First-principles data

According to AM05, Sr2Pb4Sb3As (Cm) has a unit cell volume (20 atoms) of 671.9 Å³ and a volume per atom of 33.60 Å³.
At the r²SCAN+SOC level, scandium platinum zinc silicide (Sc3PtZn3Si2) (No. 189) shows a unit cell volume (Z = 1) of 151.1 Å³ and a volume per atom of 16.79 Å³.
According to r2SCAN, intermetallic BaPdSn3 (No. 107) has a cell volume of 273.2 Å³, a number of formula units Z of 2 and a volume per atom of 27.32 Å³.
According to MACE-MPA-0 (machine-learned potential), intermetallic Cu4Al (No. 164) has a cell volume (Z = 2) of 126.1 Å³.
According to PBEsol, α2-Ti3Ga has a conventional cell volume (Z = 2) of 126.1 Å³.
According to PBEsol0+SOC, cadmium mercury telluride (Cd3Hg2Te5) (No. 119) has a volume of the conventional unit cell (20 atoms) of 674.2 Å³.
At the PBEsol level, scandium titanium indium oxide (Sc2TiInO6) (No. 146) shows a cell volume V (hexagonal axes, 30 atoms) of 349.1 Å³.
According to rev-vdW-DF2, jacobsite (manganese ferrite) has a unit cell volume of 590.2 Å³ and a number of atoms in the cell of 56.